* PbI2 on PtSeS: HSE06 with r²SCAN's spin-orbit shift calculated band gap E_g of PtSeS 2.11 eV, calculated band gap E_g of PbI2 2.54 eV
* Mo0.25W0.75Se2 on MoTeS: HSE06 with r²SCAN's spin-orbit shift calculated band gap E_g of MoTeS 1.49 eV, calculated band gap E_g of Mo0.25W0.75Se2 1.74 eV
* 1L-WS2/1L-PtTe2: HSE06 with r²SCAN's spin-orbit shift calculated band gap E_g of PtTe2 0.646 eV, calculated band gap E_g of WS2 2.044 eV
* 1L-GeI2/1L-In2Se3-tet: HSE06 with r²SCAN's spin-orbit shift calculated band gap E_g of In2Se3-tet 1.50 eV, calculated band gap E_g of GeI2 2.66 eV
* 1L-Ca(OH)2/1L-MoSi2N4: HSE06 with r²SCAN's spin-orbit shift calculated band gap E_g of MoSi2N4 2.40 eV, calculated band gap E_g of Ca(OH)2 5.13 eV